Calculated properties

## ZnFeOF3 (P21/m)
r²SCAN+U results
V/N: 11.7 Å³/atom

## Hf2ZrNi9 (No. 164)
GGA-PBEsol results
V/N: 12.5 Å³/atom

## MgSc2SnO6 (No. 187)
rigid-ion Morse (force field) results
remark: without LO-TO splitting
top zone-centre optical mode: 752 cm-1

## COSe (No. 160), +4.5% biaxial strain in the (10-10) plane
HSE06+BSE results
electron–hole binding energy of the lowest direct excitonic state: 3.844 eV
energy of the first bright exciton: 3.888 eV